First-principles data

crystal  symmetry  functional  result
tetragonal CoNi4  I4/mmm, no. 139  HSE12s  DOS near EF (about ±0.2 eV) 0.328 states/eV per atom; spin polarization around the Fermi energy -48.64 %; highest spin moment of any atom 2.258 Bohr magnetons
FrCoCl3  P63/mmc  r2SCAN+U+rVV10  ΔE_hull 0.0 meV atom⁻¹; theoretical density 4.72 g/cc; formation energy E_f calculated with spin–orbit coupling (SOC) -1.589 eV per atom